Computed values

[r2SCAN meta-GGA] SnZr3C2 MAX phase: Re(ε) at 633 nm = 1.8, Im(ε) at 633 nm = 18
[r2SCAN meta-GGA] AlWTi2 [No. 225]: Re(ε) at 633 nm = 0.85, Im(ε) at 633 nm = 26
[r2SCAN meta-GGA] Sn2PtSr2 [No. 12]: Re(ε) at 633 nm = 3.7, Im(ε) at 633 nm = 13
[r2SCAN meta-GGA] RhLa2Ge6 [No. 164]: Re(ε) at 633 nm = -0.37, Im(ε) at 633 nm = 28
[r2SCAN meta-GGA] AlCoMn2 [No. 99]: Re(ε) at 633 nm = 6.8, Im(ε) at 633 nm = 18
[r2SCAN meta-GGA] Fe4TaY [No. 216]: Re(ε) at 633 nm = -0.56, Im(ε) at 633 nm = 30
[r2SCAN meta-GGA] GaNbTiN [No. 187]: Re(ε) at 633 nm = 9.9, Im(ε) at 633 nm = 19
[r2SCAN meta-GGA] PbAu3Pd4 [No. 139]: Re(ε) at 633 nm = -5.8, Im(ε) at 633 nm = 19